First-principles data

compound & symmetry & method & Vickers hardness (empirical model) [GPa] & longitudinal wave speed c$_L$ in a polycrystal [km/s] & polycrystalline transverse sound velocity [km/s] & elastic Debye temperature θ$_D$ [K] & observed \\
\hline
diamond-cubic Ge & Fd-3m & PET-OMAD-S (machine-learned potential) & 5.956 & 4.681 & 2.731 & 318.0 & microindentation hardness 800 kgf/mm² (single crystal), longitudinal speed of sound 5.5 km/s (single crystal), transverse speed of sound 3.26 km/s, Debye temperature 366 K (cubic, 300 K) \\